compound, space group, theory, remark, result
KFe2N2, I4/mmm, r²SCAN, -, total magnetic moment 0.00 μB per formula unit
CaAlGe3, P-3m1, r²SCAN, -, net magnetic moment 0.00 μB/formula unit
Co2 Cu1 Ni1, "I4/mmm, tetragonal", r2SCAN+rVV10, another spin order may be lower, net moment per formula unit 4.25 μB
CsCl-type MgRh, -, PBE, -, net magnetic moment 0.00 μB/formula unit